Q: What does r²SCAN with spin–orbit coupling give for holes in LiErS2 (R-3m)?
A: The absolute Seebeck coefficient S(T = 900 K) at doping level N = 1e+18 cm⁻³ is 719 uV/K, the absolute Seebeck coefficient S(T = 900 K) at doping level N = 1e+19 cm⁻³ is 521 uV/K, the absolute Seebeck coefficient S(T = 900 K) at doping level N = 1e+20 cm⁻³ is 326 uV/K and the absolute Seebeck coefficient S(T = 900 K) at doping level N = 1e+21 cm⁻³ is 155 uV/K.

Q: What does r²SCAN with spin–orbit coupling give for CB electrons in AgSeTl (Pnma) (remark: The undoped crystal's own electrons and holes change the coefficient by 10 μV/K or more up to 10¹⁹ per cm³ at 900 K, and the second set's often at heavier doping and lower temperature too. Those values hang on the gap, and on giving electrons and holes the same relaxation time. r2SCAN usually makes a gap too narrow. HSE06 gives these bands a gap of 0.99 eV)?
A: The absolute Seebeck coefficient S(T = 900 K) at doping level N = 1e+18 cm⁻³ is -352 uV/K, the absolute Seebeck coefficient S(T = 900 K) at doping level N = 1e+19 cm⁻³ is -419 uV/K, the absolute Seebeck coefficient S(T = 900 K) at doping level N = 1e+20 cm⁻³ is -244 uV/K and the absolute Seebeck coefficient S(T = 900 K) at doping level N = 1e+21 cm⁻³ is -109 uV/K.

Task: estimate the r²SCAN with spin–orbit coupling result for CB electrons in Ca$_{2}$O$_{6}$SnZr (R3).
Answer: absolute Seebeck coefficient S(T = 900 K) at doping level N = 1e+18 cm⁻³ -708 uV/K, absolute Seebeck coefficient S(T = 900 K) at doping level N = 1e+19 cm⁻³ -510 uV/K, absolute Seebeck coefficient S(T = 900 K) at doping level N = 1e+20 cm⁻³ -314 uV/K and absolute Seebeck coefficient S(T = 900 K) at doping level N = 1e+21 cm⁻³ -137 uV/K

Q: What does r²SCAN with spin–orbit coupling give for CB electrons in AlLuO$_{3}$ perovskite?
A: The absolute Seebeck coefficient S(T = 900 K) at doping level N = 1e+18 cm⁻³ is -747 uV/K, the absolute Seebeck coefficient S(T = 900 K) at doping level N = 1e+19 cm⁻³ is -549 uV/K, the absolute Seebeck coefficient S(T = 900 K) at doping level N = 1e+20 cm⁻³ is -354 uV/K and the absolute Seebeck coefficient S(T = 900 K) at doping level N = 1e+21 cm⁻³ is -178 uV/K.

Q: What does HSE06 with spin–orbit coupling give for holes in Bi3AsTe3 (P21/m)?
A: The absolute Seebeck coefficient S(T = 900 K) at doping level N = 1e+18 cm⁻³ is -113 uV/K, the absolute Seebeck coefficient S(T = 900 K) at doping level N = 1e+19 cm⁻³ is -111 uV/K, the absolute Seebeck coefficient S(T = 900 K) at doping level N = 1e+20 cm⁻³ is -87 uV/K and the absolute Seebeck coefficient S(T = 900 K) at doping level N = 1e+21 cm⁻³ is 92 uV/K.

Q: What does HSE06 with spin–orbit coupling give for holes in quartz-type BAsO4 (P3121) (remark: The holes are so heavy that they may hop rather than move in bands, which the calculation assumes)?
A: The absolute Seebeck coefficient S(T = 900 K) at doping level N = 1e+18 cm⁻³ is 884 uV/K, the absolute Seebeck coefficient S(T = 900 K) at doping level N = 1e+19 cm⁻³ is 686 uV/K, the absolute Seebeck coefficient S(T = 900 K) at doping level N = 1e+20 cm⁻³ is 487 uV/K and the absolute Seebeck coefficient S(T = 900 K) at doping level N = 1e+21 cm⁻³ is 288 uV/K.

Task: estimate the HSE06 with spin–orbit coupling result for electrons in HfS3 (Cmcm).
Answer: absolute Seebeck coefficient S(T = 900 K) at doping level N = 1e+18 cm⁻³ -626 uV/K, absolute Seebeck coefficient S(T = 900 K) at doping level N = 1e+19 cm⁻³ -428 uV/K, absolute Seebeck coefficient S(T = 900 K) at doping level N = 1e+20 cm⁻³ -233 uV/K and absolute Seebeck coefficient S(T = 900 K) at doping level N = 1e+21 cm⁻³ -93 uV/K

Task: estimate the HSE06 with spin–orbit coupling result for CB electrons in KSrAsO$_{4}$·8H$_{2}$O (I4$_{1}$md).
Answer: absolute Seebeck coefficient S(T = 900 K) at doping level N = 1e+18 cm⁻³ -556 uV/K, absolute Seebeck coefficient S(T = 900 K) at doping level N = 1e+19 cm⁻³ -360 uV/K and absolute Seebeck coefficient S(T = 900 K) at doping level N = 1e+20 cm⁻³ -174 uV/K

Q: What does r²SCAN with spin–orbit coupling give for holes in CuNaSe (P4/nmm) (remark: The undoped crystal's own electrons and holes change the coefficient by 10 μV/K or more up to 10¹⁸ per cm³ at 600 K and up to 10¹⁹ at 900 K, and the second set's often at heavier doping and lower temperature too. Those values, of which some even have their sign reversed, hang on the gap, and on giving electrons and holes the same relaxation time. r2SCAN usually makes a gap too narrow. HSE06 gives these bands a gap of 1.16 eV)?
A: The absolute Seebeck coefficient S(T = 900 K) at doping level N = 1e+18 cm⁻³ is -158 uV/K, the absolute Seebeck coefficient S(T = 900 K) at doping level N = 1e+19 cm⁻³ is 370 uV/K, the absolute Seebeck coefficient S(T = 900 K) at doping level N = 1e+20 cm⁻³ is 351 uV/K and the absolute Seebeck coefficient S(T = 900 K) at doping level N = 1e+21 cm⁻³ is 171 uV/K.

Q: What does r²SCAN with spin–orbit coupling give for holes in BaSr3Sn2 (Pmc21) (remark: The undoped crystal's own electrons and holes change the coefficient by 10 μV/K or more up to 10¹⁹ per cm³ at 600 K and up to 10²⁰ at 900 K, and the second set's often at heavier doping and lower temperature too. Those values, of which some even have their sign reversed, hang on the gap, and on giving electrons and holes the same relaxation time. r2SCAN usually makes a gap too narrow)?
A: The absolute Seebeck coefficient S(T = 900 K) at doping level N = 1e+18 cm⁻³ is -176 uV/K, the absolute Seebeck coefficient S(T = 900 K) at doping level N = 1e+20 cm⁻³ is 264 uV/K and the absolute Seebeck coefficient S(T = 900 K) at doping level N = 1e+21 cm⁻³ is 110 uV/K.

Task: estimate the HSE06 with spin–orbit coupling result for holes in F$_{6}$GeSr (Fm$\bar{3}$m) (remark: The holes are so heavy that they may hop rather than move in bands, which the calculation assumes).
Answer: absolute Seebeck coefficient S(T = 900 K) at doping level N = 1e+18 cm⁻³ 916 uV/K, absolute Seebeck coefficient S(T = 900 K) at doping level N = 1e+19 cm⁻³ 718 uV/K, absolute Seebeck coefficient S(T = 900 K) at doping level N = 1e+20 cm⁻³ 520 uV/K and absolute Seebeck coefficient S(T = 900 K) at doping level N = 1e+21 cm⁻³ 320 uV/K

Q: What does HSE06 with spin–orbit coupling give for CB electrons in LaOSbZn (P4/nmm)?
A: The absolute Seebeck coefficient S(T = 900 K) at doping level N = 1e+18 cm⁻³ is -129 uV/K, the absolute Seebeck coefficient S(T = 900 K) at doping level N = 1e+19 cm⁻³ is -238 uV/K and the absolute Seebeck coefficient S(T = 900 K) at doping level N = 1e+20 cm⁻³ is -109 uV/K.

Q: What does HSE06 with spin–orbit coupling give for holes in Mg3Si2O5(OH)4 (P31m)?
A: The absolute Seebeck coefficient S(T = 900 K) at doping level N = 1e+18 cm⁻³ is 842 uV/K, the absolute Seebeck coefficient S(T = 900 K) at doping level N = 1e+19 cm⁻³ is 644 uV/K, the absolute Seebeck coefficient S(T = 900 K) at doping level N = 1e+20 cm⁻³ is 445 uV/K and the absolute Seebeck coefficient S(T = 900 K) at doping level N = 1e+21 cm⁻³ is 246 uV/K.

Q: What does r²SCAN with spin–orbit coupling give for CB electrons in Se$_{2}$SnSr (Cm) (remark: The undoped crystal's own electrons and holes change the coefficient by 10 μV/K or more up to 10¹⁸ per cm³ at 600 K and up to 10¹⁹ at 900 K, and the second set's often at heavier doping and lower temperature too. Those values hang on the gap, and on giving electrons and holes the same relaxation time. r2SCAN usually makes a gap too narrow. HSE06 gives these bands a gap of 0.62 eV)?
A: The absolute Seebeck coefficient S(T = 900 K) at doping level N = 1e+18 cm⁻³ is -167 uV/K, the absolute Seebeck coefficient S(T = 900 K) at doping level N = 1e+19 cm⁻³ is -322 uV/K and the absolute Seebeck coefficient S(T = 900 K) at doping level N = 1e+20 cm⁻³ is -166 uV/K.

Q: What does HSE06 with spin–orbit coupling give for holes in Ba$_{2}$O$_{7}$V$_{2}$ (P$\bar{1}$) (remark: The holes are so heavy that they may hop rather than move in bands, which the calculation assumes)?
A: The absolute Seebeck coefficient S(T = 900 K) at doping level N = 1e+18 cm⁻³ is 815 uV/K, the absolute Seebeck coefficient S(T = 900 K) at doping level N = 1e+19 cm⁻³ is 617 uV/K, the absolute Seebeck coefficient S(T = 900 K) at doping level N = 1e+20 cm⁻³ is 418 uV/K and the absolute Seebeck coefficient S(T = 900 K) at doping level N = 1e+21 cm⁻³ is 221 uV/K.

Task: estimate the HSE06 with spin–orbit coupling result for CB electrons in Nb$_{9}$O$_{25}$P (I$\bar{4}$).
Answer: absolute Seebeck coefficient S(T = 900 K) at doping level N = 1e+18 cm⁻³ -752 uV/K, absolute Seebeck coefficient S(T = 900 K) at doping level N = 1e+19 cm⁻³ -554 uV/K, absolute Seebeck coefficient S(T = 900 K) at doping level N = 1e+20 cm⁻³ -356 uV/K and absolute Seebeck coefficient S(T = 900 K) at doping level N = 1e+21 cm⁻³ -163 uV/K

Q: What does r²SCAN with spin–orbit coupling give for holes in AgSbTe$_{2}$ (R$\bar{3}$m) (remark: The undoped crystal's own electrons and holes change the coefficient by 10 μV/K or more up to 10²¹ per cm³ at 300 K, up to 10²¹ at 600 K and up to 10²¹ at 900 K, and the second set's often at heavier doping and lower temperature too. Those values hang on the overlap, and on giving electrons and holes the same relaxation time. r2SCAN can close a real gap. HSE06 gives these bands no gap)?
A: The absolute Seebeck coefficient S(T = 900 K) at doping level N = 1e+18 cm⁻³ is 16 uV/K, the absolute Seebeck coefficient S(T = 900 K) at doping level N = 1e+19 cm⁻³ is 17 uV/K, the absolute Seebeck coefficient S(T = 900 K) at doping level N = 1e+20 cm⁻³ is 21 uV/K and the absolute Seebeck coefficient S(T = 900 K) at doping level N = 1e+21 cm⁻³ is 40 uV/K.

Task: estimate the HSE06 result for CB electrons in CsS$_{2}$Tb (R$\bar{3}$m).
Answer: absolute Seebeck coefficient S(T = 900 K) at doping level N = 1e+18 cm⁻³ -654 uV/K, absolute Seebeck coefficient S(T = 900 K) at doping level N = 1e+19 cm⁻³ -456 uV/K, absolute Seebeck coefficient S(T = 900 K) at doping level N = 1e+20 cm⁻³ -262 uV/K and absolute Seebeck coefficient S(T = 900 K) at doping level N = 1e+21 cm⁻³ -99 uV/K

Q: What does r²SCAN with spin–orbit coupling give for holes in CuInSiTe4 (I-4) (remark: The undoped crystal's own electrons and holes change the coefficient by 10 μV/K or more up to 10¹⁸ per cm³ at 900 K, and the second set's often at heavier doping and lower temperature too. Those values hang on the gap, and on giving electrons and holes the same relaxation time. r2SCAN usually makes a gap too narrow. HSE06 gives these bands a gap of 1.51 eV)?
A: The absolute Seebeck coefficient S(T = 900 K) at doping level N = 1e+18 cm⁻³ is 614 uV/K, the absolute Seebeck coefficient S(T = 900 K) at doping level N = 1e+19 cm⁻³ is 469 uV/K, the absolute Seebeck coefficient S(T = 900 K) at doping level N = 1e+20 cm⁻³ is 289 uV/K and the absolute Seebeck coefficient S(T = 900 K) at doping level N = 1e+21 cm⁻³ is 140 uV/K.

Q: What does r²SCAN with spin–orbit coupling give for CB electrons in ordered Hg$_{0.5}$Cd$_{0.5}$Se (Pmn2$_{1}$) (remark: The undoped crystal's own electrons and holes change the coefficient by 10 μV/K or more up to 10¹⁸ per cm³ at 600 K and up to 10¹⁹ at 900 K, and the second set's often at heavier doping and lower temperature too. Those values hang on the gap, and on giving electrons and holes the same relaxation time. r2SCAN usually makes a gap too narrow. HSE06 gives these bands a gap of 0.56 eV)?
A: The absolute Seebeck coefficient S(T = 900 K) at doping level N = 1e+18 cm⁻³ is -109 uV/K and the absolute Seebeck coefficient S(T = 900 K) at doping level N = 1e+19 cm⁻³ is -108 uV/K.

Q: What does HSE06 with spin–orbit coupling give for holes in Ca$_{2}$N$_{3}$V (C2/c)?
A: The absolute Seebeck coefficient S(T = 900 K) at doping level N = 1e+18 cm⁻³ is 767 uV/K, the absolute Seebeck coefficient S(T = 900 K) at doping level N = 1e+19 cm⁻³ is 568 uV/K, the absolute Seebeck coefficient S(T = 900 K) at doping level N = 1e+20 cm⁻³ is 371 uV/K and the absolute Seebeck coefficient S(T = 900 K) at doping level N = 1e+21 cm⁻³ is 177 uV/K.

Q: What does HSE06 with spin–orbit coupling give for holes in pyrochlore Bi$_{2}$O$_{7}$Sn$_{2}$?
A: The absolute Seebeck coefficient S(T = 900 K) at doping level N = 1e+18 cm⁻³ is 842 uV/K, the absolute Seebeck coefficient S(T = 900 K) at doping level N = 1e+19 cm⁻³ is 644 uV/K, the absolute Seebeck coefficient S(T = 900 K) at doping level N = 1e+20 cm⁻³ is 445 uV/K and the absolute Seebeck coefficient S(T = 900 K) at doping level N = 1e+21 cm⁻³ is 242 uV/K.

Task: estimate the HSE06 with spin–orbit coupling result for CB electrons in CsC$_{4}$O$_{3}$N$_{2}$H$_{4}$I (P$\bar{1}$) (remark: The electrons are so heavy that they may hop rather than move in bands, which the calculation assumes).
Answer: absolute Seebeck coefficient S(T = 900 K) at doping level N = 1e+18 cm⁻³ -751 uV/K, absolute Seebeck coefficient S(T = 900 K) at doping level N = 1e+19 cm⁻³ -553 uV/K, absolute Seebeck coefficient S(T = 900 K) at doping level N = 1e+20 cm⁻³ -354 uV/K and absolute Seebeck coefficient S(T = 900 K) at doping level N = 1e+21 cm⁻³ -149 uV/K

Task: estimate the r²SCAN with spin–orbit coupling result for CB electrons in AgGa$_{5}$Te$_{8}$ (C2) (remark: The undoped crystal's own electrons and holes change the coefficient by 10 μV/K or more up to 10¹⁹ per cm³ at 600 K and up to 10¹⁹ at 900 K, and the second set's often at heavier doping and lower temperature too. Those values hang on the gap, and on giving electrons and holes the same relaxation time. r2SCAN usually makes a gap too narrow. HSE06 gives these bands a gap of 0.56 eV).
Answer: absolute Seebeck coefficient S(T = 900 K) at doping level N = 1e+18 cm⁻³ -128 uV/K, absolute Seebeck coefficient S(T = 900 K) at doping level N = 1e+19 cm⁻³ -184 uV/K and absolute Seebeck coefficient S(T = 900 K) at doping level N = 1e+20 cm⁻³ -140 uV/K